Task: estimate the r²SCAN result for Zr<sub>4</sub>Pt<sub>2</sub>O (I4/mmm).
Answer: permittivity at 633 nm (ε1) 2.4 and permittivity at 633 nm (ε2) 18

Task: estimate the r²SCAN result for Sc<sub>3</sub>Zr (P-6m2).
Answer: permittivity at 633 nm (ε1) 2.0 and permittivity at 633 nm (ε2) 23